Simulation summary

r2SCAN gives NiLa<sub>4</sub>Te (P2<sub>1</sub>/m) a resistivity times mean free path along worst axis of 71.2 ×10⁻¹⁶ Ω m². r2SCAN gives CoFeP<sub>6</sub> (C2/m) a resistivity times mean free path along worst axis of 347 ×10⁻¹⁶ Ω m². r2SCAN+rVV10 gives Ni<sub>3</sub>Se<sub>4</sub> (R-3m) a resistivity times mean free path along worst axis of 29.9 ×10⁻¹⁶ Ω m². r2SCAN predicts that Pd<sub>8</sub>Ti<sub>2</sub>Y (C2/m) has a resistivity times mean free path along worst axis of 32.1 ×10⁻¹⁶ Ω m². r2SCAN predicts that Mn<sub>5</sub>GeSi<sub>2</sub> (Amm2) has a resistivity times mean free path along worst axis of 29.3 ×10⁻¹⁶ Ω m² and a spin polarisation of current of 67 %. r2SCAN gives AuRhMn<sub>2</sub>N (P4/mmm) a resistivity times mean free path along worst axis of 23.6 ×10⁻¹⁶ Ω m². r2SCAN predicts that Nb<sub>3</sub>Ta<sub>2</sub>Hf (P4/mmm) has a resistivity times mean free path along worst axis of 9.76 ×10⁻¹⁶ Ω m². r2SCAN+rVV10 predicts that NiIrSb6 (C2/m) has a resistivity times mean free path along worst axis of 43.3 ×10⁻¹⁶ Ω m². r2SCAN gives Nb3Ni2 (I4/mmm) a resistivity times mean free path along worst axis of 18.8 ×10⁻¹⁶ Ω m². r2SCAN predicts that In<sub>4</sub>Au<sub>2</sub>Nd (Pnma) has a resistivity times mean free path along worst axis of 48.3 ×10⁻¹⁶ Ω m². r2SCAN predicts that Ni<sub>2</sub>CoLa<sub>2</sub> (Immm) has a resistivity times mean free path along worst axis of 31.9 ×10⁻¹⁶ Ω m². r2SCAN gives Rh<sub>3</sub>Sr<sub>2</sub> (Cmce) a resistivity times mean free path along worst axis of 103 ×10⁻¹⁶ Ω m². r2SCAN gives WPd12In3 (P4/mmm) a resistivity times mean free path along worst axis of 65.7 ×10⁻¹⁶ Ω m². r2SCAN+rVV10 gives IrTe<sub>2</sub> (P-3m1) a resistivity times mean free path along worst axis of 20.8 ×10⁻¹⁶ Ω m². r2SCAN gives Na3Ca2ZrO6 (C2/m) a resistivity times mean free path along worst axis of 77.2 ×10⁻¹⁶ Ω m² and a spin polarisation of current of -100 %. r2SCAN gives Fe<sub>3</sub>CaSi<sub>2</sub> (P6/mmm) a resistivity times mean free path along worst axis of 31.7 ×10⁻¹⁶ Ω m². r2SCAN predicts that Al<sub>8</sub>Cu<sub>4</sub>Pr (I4/mmm) has a resistivity times mean free path along worst axis of 19.2 ×10⁻¹⁶ Ω m². r2SCAN predicts that Sc<sub>4</sub>CSb<sub>2</sub> (I4/mmm) has a resistivity times mean free path along worst axis of 29.7 ×10⁻¹⁶ Ω m² and a spin polarisation of current of 25 %. r2SCAN gives MoV<sub>10</sub> (C2/m) a resistivity times mean free path along worst axis of 12.6 ×10⁻¹⁶ Ω m². r2SCAN gives Sn<sub>2</sub>Ni<sub>2</sub>Th (P4/nmm) a resistivity times mean free path along worst axis of 21.7 ×10⁻¹⁶ Ω m². r2SCAN gives La<sub>3</sub>O<sub>2</sub>Se<sub>2</sub> (C2/m) a resistivity times mean free path along worst axis of 306 ×10⁻¹⁶ Ω m² and a spin polarisation of current of 6 %. r2SCAN predicts that Fe<sub>2</sub>TaY (P4/mmm) has a resistivity times mean free path along worst axis of 20.2 ×10⁻¹⁶ Ω m² and a spin polarisation of current of 49 %. r2SCAN+rVV10 predicts that Ba3AuBi3 (Imm2) has a resistivity times mean free path along worst axis of 672 ×10⁻¹⁶ Ω m². r2SCAN gives Pa<sub>2</sub>S<sub>3</sub> (Pnma) a resistivity times mean free path along worst axis of 187 ×10⁻¹⁶ Ω m². r2SCAN gives Sc<sub>2</sub>YSe<sub>4</sub> (P2/m) a resistivity times mean free path along worst axis of 31.7 ×10⁻¹⁶ Ω m². r2SCAN gives AgBaGe<sub>2</sub> (Cmcm) a resistivity times mean free path along worst axis of 50.7 ×10⁻¹⁶ Ω m². r2SCAN predicts that Pd5ZnSi (P4/mmm) has a resistivity times mean free path along worst axis of 13.6 ×10⁻¹⁶ Ω m². r2SCAN predicts that NiSi<sub>4</sub>P<sub>4</sub> (P1) has a resistivity times mean free path along worst axis of 259 ×10⁻¹⁶ Ω m². r2SCAN predicts that Al<sub>2</sub>ZnMg (Pnma) has a resistivity times mean free path along worst axis of 22.7 ×10⁻¹⁶ Ω m². r2SCAN gives Pd<sub>2</sub>Co<sub>3</sub>La<sub>8</sub> (C2/m) a resistivity times mean free path along worst axis of 36.9 ×10⁻¹⁶ Ω m². r2SCAN predicts that InTl<sub>4</sub>Y<sub>5</sub> (P4/mmm) has a resistivity times mean free path along worst axis of 31.2 ×10⁻¹⁶ Ω m² and a spin polarisation of current of 0.0 %. r2SCAN+rVV10 gives Y<sub>4</sub>BCl<sub>6</sub> (Pbam) a resistivity times mean free path along worst axis of 323 ×10⁻¹⁶ Ω m².